Bi3AmRu4O14 (R-3m, rhombohedral) by r²SCAN => energy above the hull (EAH) 8 meV atom⁻¹, cohesive energy of the solid 4.83 eV per atom, density of states at the Fermi level 0.26 per eV per atom, γ_bare 13.4 mJ/(mol K²), ρ 9.04 g/cm^3, energy of formation including the spin-orbit interaction -1.407 eV per atom
Sc5Au4Zn (P4/mmm, tetragonal) by r²SCAN => energy above the hull (EAH) 6 meV atom⁻¹, cohesive energy of the solid 4.30 eV per atom, density of states at the Fermi level 0.60 per eV per atom, γ_bare 14.1 mJ/(mol K²), ρ 9.33 g/cm^3, energy of formation including the spin-orbit interaction -0.797 eV per atom
La12Ni6Sn (Im-3, cubic) by r²SCAN => energy above the hull (EAH) 0.0 meV atom⁻¹, cohesive energy of the solid 4.44 eV per atom, density of states at the Fermi level 1.09 per eV per atom, γ_bare 49.0 mJ/(mol K²), ρ 6.63 g/cm^3, energy of formation including the spin-orbit interaction -0.322 eV per atom
tau-Ta2Ni21B6 by r²SCAN => energy above the hull (EAH) 0.0 meV atom⁻¹, cohesive energy of the solid 5.52 eV per atom, density of states at the Fermi level 0.64 per eV per atom, γ_bare 43.5 mJ/(mol K²), ρ 9.73 g/cm^3, energy of formation including the spin-orbit interaction -0.325 eV per atom
Rh2Ta9S6 (P-62m) by r²SCAN => energy above the hull (EAH) 42 meV atom⁻¹, cohesive energy of the solid 6.73 eV per atom, density of states at the Fermi level 0.38 per eV per atom, γ_bare 15.3 mJ/(mol K²), ρ 10.67 g/cm^3, energy of formation including the spin-orbit interaction -0.833 eV per atom
TlCoPaSe3 (Cmcm, orthorhombic) by r2SCAN+rVV10 => energy above the hull (EAH) 31 meV atom⁻¹, cohesive energy of the solid 4.71 eV per atom, density of states at the Fermi level 0.20 per eV per atom, γ_bare 2.82 mJ/(mol K²), ρ 8.04 g/cm^3, energy of formation including the spin-orbit interaction -0.972 eV per atom
MoCoP (Pnma, orthorhombic) by r²SCAN => energy above the hull (EAH) 0.0 meV atom⁻¹, cohesive energy of the solid 5.14 eV per atom, density of states at the Fermi level 0.36 per eV per atom, γ_bare 2.52 mJ/(mol K²), ρ 8.61 g/cm^3
BaSrSi2 (Pmc21, orthorhombic) by r²SCAN => energy above the hull (EAH) 26 meV atom⁻¹, cohesive energy of the solid 3.81 eV per atom, density of states at the Fermi level 0.20 per eV per atom, γ_bare 1.88 mJ/(mol K²), ρ 3.95 g/cm^3
LaPd4CuGa2 (R-3m, rhombohedral) by r²SCAN => energy above the hull (EAH) 67 meV atom⁻¹, cohesive energy of the solid 4.39 eV per atom, density of states at the Fermi level 0.40 per eV per atom, γ_bare 7.52 mJ/(mol K²), ρ 9.23 g/cm^3
Fe2Ni8Pd (C2/m, monoclinic) by r²SCAN => energy above the hull (EAH) 60 meV atom⁻¹, cohesive energy of the solid 4.65 eV per atom, density of states at the Fermi level 0.83 per eV per atom, γ_bare 21.6 mJ/(mol K²), ρ 9.25 g/cm^3
Sc2TiTaN4 (P2/m, monoclinic) by r²SCAN => energy above the hull (EAH) 60 meV atom⁻¹, cohesive energy of the solid 6.89 eV per atom, density of states at the Fermi level 0.34 per eV per atom, γ_bare 6.48 mJ/(mol K²), ρ 7.35 g/cm^3, energy of formation including the spin-orbit interaction -1.905 eV per atom
Sc5Co2AuIn2 (P4/mbm, tetragonal) by r²SCAN => energy above the hull (EAH) 105 meV atom⁻¹, cohesive energy of the solid 4.22 eV per atom, density of states at the Fermi level 0.54 per eV per atom, γ_bare 12.6 mJ/(mol K²), ρ 6.54 g/cm^3, energy of formation including the spin-orbit interaction -0.451 eV per atom
La6Mg23Sb (Fm-3m, cubic) by r²SCAN => energy above the hull (EAH) 0.0 meV atom⁻¹, cohesive energy of the solid 2.41 eV per atom, density of states at the Fermi level 0.63 per eV per atom, γ_bare 44.7 mJ/(mol K²), ρ 3.16 g/cm^3, energy of formation including the spin-orbit interaction -0.225 eV per atom
V3SiB4 (Pmmm) by r²SCAN => energy above the hull (EAH) 90 meV atom⁻¹, cohesive energy of the solid 6.11 eV per atom, density of states at the Fermi level 0.42 per eV per atom, γ_bare 7.84 mJ/(mol K²), ρ 5.27 g/cm^3
NaPd3O4 (Pm-3n) by r²SCAN => energy above the hull (EAH) 0.0 meV atom⁻¹, cohesive energy of the solid 3.98 eV per atom, density of states at the Fermi level 0.31 per eV per atom, γ_bare 5.84 mJ/(mol K²), ρ 7.42 g/cm^3
Ru2Rh6Pt (C2/m, monoclinic) by r²SCAN => energy above the hull (EAH) 23 meV atom⁻¹, cohesive energy of the solid 5.65 eV per atom, density of states at the Fermi level 1.07 per eV per atom, γ_bare 22.77 mJ/(mol K²), ρ 13.54 g/cm^3, energy of formation including the spin-orbit interaction 0.002 eV per atom